Calculated properties

Nd2H2SeS in P-3m1 / r2SCAN (remark: 4f levels left out) / ΔE_hull: 1 meV per atom / calculated density: 6.25 g/cm^3
trigonal MgSe2Zn in No. 156 / r2SCAN / ΔE_hull: 95 meV per atom / cohesive energy of the solid: 3.13 eV/atom / calculated density: 4.57 g/cm^3